Formula	Symmetry	Method	Result
Ga2AlBN4	P-42m	r²SCAN	volume of the conventional unit cell 76.91 Å³; number of formula units Z 1
BeGa2O4	P21/m	GFN1-xTB (tight binding)	volume of the conventional unit cell 164.7 Å³; number of atoms in the cell 14
Sr2V3O9	Cc	r²SCAN+U	volume of the conventional unit cell (56 atoms) 740.9 Å³
TiNiAs	Pnma	r²SCAN	volume of the conventional unit cell 163.3 Å³; number of atoms in the cell 12; volume per atom 13.61 Å³
(NF4)(AsF6)	P4/n	rev-vdW-DF2	volume of the conventional unit cell (Z = 2) 323.0 Å³
BaSrNiMoO6	F-43m	MACE-MPA-0 (machine-learned potential)	volume of the conventional unit cell 528.6 Å³; number of formula units Z 4
Sb4SeS	P-3m1	optPBE-vdW	volume of the conventional unit cell 347.0 Å³; number of formula units Z 2
lithium rhenate(VII)	P63mc	r²SCANh	volume of the conventional unit cell 298.6 Å³; number of formula units Z 2
BeZn2SeTe2	Imm2	GGA-PBEsol	volume of the conventional unit cell (12 atoms) 287.4 Å³
PrTiGe	P4/nmm	GGA-PBEsol	volume of the conventional unit cell 126.3 Å³; number of atoms in the cell 6; volume per atom 21.05 Å³
InAl2P3	I-4m2	GFN1-xTB (tight binding)	volume of the conventional unit cell (12 atoms) 277.0 Å³; volume per atom 23.08 Å³
ZnTiTeO6	P312	r²SCAN	volume of the conventional unit cell (9 atoms) 100.1 Å³; volume per atom 11.13 Å³
ZnLaSn	I4/mmm	HSE	volume of the conventional unit cell 318.4 Å³; number of atoms in the cell 12
Zn6Sc5N9	P-3m1	r²SCAN	volume of the conventional unit cell 228.2 Å³; number of atoms in the cell 20
Mo2CrSi6	C222	r²SCAN	volume of the conventional unit cell 230.2 Å³; number of formula units Z 2; volume per atom 12.79 Å³
Ga7P3AsSb3	R3m	GGA-PBEsol	volume of the conventional unit cell (hexagonal axes, Z = 3) 1007 Å³